hexagonal manganese iron germanide (Mn$_{5}$FeGe$_{3}$) (space group P6$_{3}$/mcm, hexagonal), (11$\bar{2}$0)-oriented surface; r2SCAN meta-GGA; workfunction 4.5 eV
Ca4IrGa3 (space group Pmm2), (010) surface, ending in Ca2IrGa over Ca2Ga2; r2SCAN meta-GGA; workfunction 3.1 eV
(103) orthorhombic Ga$_{2}$ZnIr$_{2}$RuGe$_{2}$ surface (space group Pnna, orthorhombic); r2SCAN meta-GGA; workfunction 4.5 eV
rhombohedral Ca$_{2}$Ni$_{7}$ intermetallic (space group R$\bar{3}$m, rhombohedral), (10$\bar{1}$1)-oriented surface, Ca-terminated, with Ni, Ca and Ni beneath; r2SCAN meta-GGA; workfunction 2.9 eV
trigonal europium manganese arsenide (EuMn$_{2}$As$_{2}$) (space group P$\bar{3}$m1, trigonal), (10$\bar{1}$1)-oriented surface, Mn-terminated, with As beneath; r2SCAN meta-GGA; workfunction 3.0 eV
monoclinic titanium tungsten oxide (TiWO$_{4}$) (space group P2$_{1}$/m, monoclinic), (100)-oriented surface; r2SCAN meta-GGA; workfunction 6.1 eV
Hf4AuZnC2 (space group P-6m2), (11-20) surface, 8.1 Å film; HSE06 hybrid DFT; workfunction 3.3 eV
Nb5Ga3 (space group I4/mcm), (100) surface, ending in Nb over Ga; r2SCAN meta-GGA; workfunction 3.5 eV